Computed values

GGA-PBE gives Ba1 Li1 Se4 Ta1 (I-4, No. 82) a cell volume of 436.7 Å³ and a number of atoms in the cell of 14. r²SCAN predicts that Rh2 Sb1 Y2 (Immm, No. 71) has a cell volume of 211.1 Å³ and a number of formula units Z of 2. r²SCAN gives Fe2Al3 (C2/m) a cell volume of 131.0 Å³ and a number of atoms in the cell of 10. MACE-MPA-0 (machine-learned potential) gives Nb2 Ni7 (C2/m, No. 12) a cell volume (Z = 2) of 222.4 Å³. GGA-PBEsol gives Ag3 Ga3 Ta1 Y1 (P-4m2, No. 115) a cell volume of 143.0 Å³ and a number of atoms in the cell of 8. r²SCAN predicts that TaNb8O (Fmmm) has a cell volume (Z = 4) of 674.8 Å³. MACE-MPA-0 (machine-learned potential) predicts that Ti4Ir (I4/m) has a cell volume of 160.7 Å³, a number of formula units Z of 2 and a volume per atom of 16.07 Å³. r²SCAN predicts that NaCm<sub>3</sub>SiS<sub>7</sub> (P6<sub>3</sub>, No. 173) has a cell volume of 513.4 Å³ and a number of atoms in the cell of 24. r2SCAN+SOC predicts that Mo2 Ni1 Ru1 (Pmm2, No. 25) has a cell volume of 55.23 Å³, a number of formula units Z of 1 and a volume per atom of 13.81 Å³. r²SCAN gives Ba1 Ca3 Pt1 (Pm-3m, No. 221) a cell volume (5 atoms) of 190.3 Å³ and a volume per atom of 38.06 Å³. GGA-PBE predicts that Nb1 O8 Ru1 W2 (Cmmm, No. 65) has a cell volume of 272.8 Å³, a number of formula units Z of 2 and a volume per atom of 11.37 Å³. GGA-PBE predicts that gamma-TiAl (P4/mmm) has a cell volume (Z = 1) of 32.46 Å³. r2SCAN+rVV10 predicts that InAsSe3 (Fdd2) has a cell volume (Z = 16) of 2090 Å³ and a volume per atom of 26.13 Å³. HSE gives Ca3 Mg4 Sr1 (P4/mmm, No. 123) a cell volume of 265.2 Å³ and a number of formula units Z of 1. SOGGA predicts that Cd2 Pb3 S8 Sn3 (Pmm2, No. 25) has a cell volume (Z = 1) of 369.4 Å³. r²SCAN gives Hf2TiRh3 (Immm) a cell volume (Z = 2) of 200.0 Å³ and a volume per atom of 16.67 Å³.